Simulation summary

[DFT (r2SCAN)] Hg4S3Se in Pmm2: lowest optical phonon at the zone centre (negative if imaginary) = 16.20 cm⁻¹
[SevenNet-0 (machine-learned potential)] BiCu2In in Pmmn: lowest optical phonon at the zone centre (negative if imaginary) = 29.12 cm⁻¹
[SevenNet-l3i5+D3(BJ) (machine-learned potential)] Sn3S2Se4 in P3m1, +1% axial strain in the [0001] direction: lowest optical phonon at the zone centre (negative if imaginary) = 18.91 cm⁻¹
[SevenNet-l3i5 (machine-learned potential)] Lu2Sr3O5Te in P4/mmm: lowest optical phonon at the zone centre (negative if imaginary) = -82.07 cm⁻¹